First-principles data

CsRb₂SbCl₆ (R3, rhombohedral)
functional: r²SCAN+rVV10
n(Sb 5p) per atom summed over filled states: 1.9
n(Cl 3p) per atom summed over filled states: 5.6
barycentre of the filled part of the Cl 3p band referenced to the valence band edge E_v: -1.93 eV

RbAgPu2Br8 (P2/m)
functional: r²SCAN+rVV10
average volume per atom: 35.0 Å³ per atom

BaZnGa (P6₃/mmc, hexagonal), calcium on the barium site, 1 out of 8
functional: DFT (r2SCAN)
a-axis length: 4.387 Å
lattice parameter c: 10.08 Å
⟨d_NN⟩ (dopant site, 12-fold coordination): 3.505 Å
volume change per atom: -2.457 %

La₃Pd₂Zn₂Ge₄ (Immm, orthorhombic)
functional: DFT (r2SCAN)
n(La 5d) per atom summed over filled states: 2.1
occupied La 5d band center relative to the Fermi level: -2.58 eV
n(La 4f) per atom summed over filled states: 0.2
occupied La 4f band center relative to the Fermi level: -1.65 eV
n(Pd 4d) per atom summed over filled states: 9.2
occupied Pd 4d band center relative to the Fermi level: -3.37 eV

ZnBeTe₂ (Pmn2₁, orthorhombic), tellurium monovacancy, site 2a: 0 0.1 0.38
functional: r²SCAN+rVV10 with HSE06 band edges
remark: further charges may be stable
E_ZPL (hole capture, initial charge -2): 1.48 eV
reorganisation energy λ for hole capture by a centre of charge -2: 0.43 eV
photoluminescence peak energy for radiative recombination of a valence-band hole with the defect in charge state -2: 1.06 eV
luminescence band width at 300 K for capture of a hole by the defect with charge -2: 0.36 eV

Zn₃Ga₂Al₃ (Cmcm, orthorhombic)
functional: DFT (r2SCAN)
CIE L*: 93
a* value: -1
CIELAB yellow-blue coordinate b*: -1
C* (CIELAB color): 2

YPdP (F-43m)
functional: DFT-PBEsol
lowest zone-center optical phonon frequency (negative if imaginary): 179.7 1/cm
refractive index difference n_e − n_o: 0.000

AlNb₄Te₄Se₄ (100) surface (F4̄3m, cubic), Te₂Se-terminated, with Se beneath, from the bulk band edges
functional: hybrid DFT (HSE06)
E_vac − E_VBM: 5.63 eV

beta-gallium oxide (C2/m, monoclinic), iron–lithium defect pair (Fe_Ga–Li_Ga)
functional: hybrid DFT (HSE06)
remark: another spin is within 0.1 eV
total magnetic moment in charge state +2: 3 μ_B

CdRuF₆ (R3̄, rhombohedral)
functional: DFT (r2SCAN)
distance to the convex hull: 0.0 meV/atom
cohesive energy per atom: 3.76 eV/atom
ρ: 4.87 g/cc

AgGa3(BO3)4 (R32)
functional: DFT (r2SCAN)
mean Bader charge on silver atoms: 1.12 e
mean Bader charge on gallium atoms: 2.09 e
mean Bader charge on boron atoms: 2.43 e
mean Bader charge on oxygen atoms: -1.43 e

CuFeAlSe₄ (P4₁22, tetragonal)
functional: DFT (r2SCAN)
electronic DOS at the Fermi energy: 0.16 per eV per atom

NdNi₂Si₂ (105) surface (I4/mmm, tetragonal), NM calculation
functional: DFT-PBEsol
surface formation energy: 1.71 J m-2

RhCu₂Ga (P4/mmm, tetragonal), +1% [110] uniaxial strain
functional: r²SCAN+SOC
average volume per atom: 12.7 Å³ per atom

alpha-La₂W₂O₉, O 1s core level
functional: hybrid DFT (HSE06)
E_B referred to the valence-band maximum (VBM): 526.66 eV

MgCrNi6 (P4/mmm)
functional: DFT (r2SCAN)
C_abs/V of a small sphere in water (400–700 nm): 12 μm²/μm³
C_abs/V of a small sphere in water (700–1350 nm): 2.7 μm²/μm³

Zr₃Ti₂Mn₃ (R3m, rhombohedral)
functional: DFT (r2SCAN)
ρ: 6.20 g/cc
decomposition energy ΔE_d (compound minus competing phases): 27 meV/atom
cohesive energy per atom: 4.58 eV/atom
density of states at the Fermi level: 0.85 per eV per atom

Cs2LiErBr6 (R-3m)
functional: r²SCAN+rVV10
electron effective mass m_n* (density of states): 1.8 m₀
electron effective density of states (Nc) at 300 K: 6.1e+19 per cm³
ΔE to next CB: 0.05 eV
hole eff. mass: 2.7 m₀
valence-band density-of-states effective mass: 2.3 m₀
N_V (300 K): 8.5e+19 per cm³

Ca₂TiO₄ (Pnma, orthorhombic)
functional: DFT (r2SCAN)
specific heat capacity at constant volume c_V (T = 298 K): 0.702 J g⁻¹ K⁻¹

Na₆Cu₉(PO₄)₈ (P1̄, triclinic)
functional: r²SCAN+U
remark: the magnetic order is undecided
maximum local moment m_max: 0.74 μ_B
saturation magnetic polarisation J_s: 0.02 T
energy of the lowest non-ferromagnetic order relative to the ferromagnetic state: -6 meV per magnetic atom

ScPd₄Sn (C2/m, monoclinic)
functional: DFT (r2SCAN)
average volume per atom: 16.5 Å³ per atom

Fr₂YbInI₆ (Fm3̄m, cubic)
functional: r²SCAN+rVV10
EFG V_zz (I): 24.9 ×10²¹ V/m²
iodine electric field gradient (EFG) asymmetry parameter: 0.01
magnitude of the I quadrupole coupling constant: 415 MHz
max. NQR freq. (I): 124 MHz

Ba₂YPt₄Sn₃ (P4̄m2, tetragonal)
functional: DFT (r2SCAN)
imaginary part of the interband dielectric function at 0.5 eV: 58
imaginary part of the interband dielectric function at 0.75 eV: 42
imaginary part of the interband dielectric function at 1 eV: 23
imaginary part of the interband dielectric function at 1.25 eV: 20
imaginary part of the interband dielectric function at 1.5 eV: 21
imaginary part of the interband dielectric function at 2 eV: 9.7

CaZn₇O₈ (P3m1, trigonal)
functional: r²SCAN with spin–orbit coupling
ratio of electrical conductivity to relaxation time at 900 K without doping: 0.00076 ×10¹⁸ per Ω m s

La2H5 (I41/amd), electrons
functional: HSE06 with spin–orbit coupling
thermopower at 900 K for a doping level of 1e+18 cm⁻³: -12 uV/K
thermopower at 900 K for a doping level of 1e+19 cm⁻³: -12 uV/K
thermopower at 900 K for a doping level of 1e+20 cm⁻³: -12 uV/K
thermopower at 900 K for a doping level of 1e+21 cm⁻³: -16 uV/K

CsHg₂MnCl₈ (P1̄, triclinic)
functional: r²SCAN+U+rVV10
distance to the convex hull: 53 meV/atom
ρ: 4.30 g/cc
formation enthalpy with spin-orbit coupling: -1.174 eV/atom

NiAuBi2 (P-3m1), (10-11) surface, ending in Ni over Bi and, on the other side, ending in Bi over Au
functional: DFT (r2SCAN)
average surface formation energy: 0.73 J m-2
half the trace of the mean surface stress tensor (tensile positive): 0.4 N/m

Sr₃La₃ScTe₈ (R3̄m, rhombohedral)
functional: r²SCAN+rVV10
ε_1 at 633 nm: 5.6
ε_2 at 633 nm: 0.68

ScNbO₄ (scandium niobate) (C2/m, monoclinic)
functional: DFT-PBEsol
Debye temperature Θ_D from the average sound velocity: 497.3 K

La₂CuSi₂ (010) surface (C2/m, monoclinic), 6.3 Å thick film
functional: hybrid DFT (HSE06)
remark: doubtful: it includes the strain energy of another functional's geometry
surface formation energy: 1.30 J m-2

Mn₄Ir₂Si (Pmmm, orthorhombic)
functional: DFT (r2SCAN)
compression modulus: 146 GPa

Mg2Te2O7 (Cm)
functional: DFT (r2SCAN)
electronic contribution to the dielectric constant: 3.50
ionic dielectric constant: 7.29
refractive index (RI): 1.87
optical birefringence: 0.220
reflectivity below the band gap: 0.092
electronic polarizability α_e: 15.7 Å³ per formula unit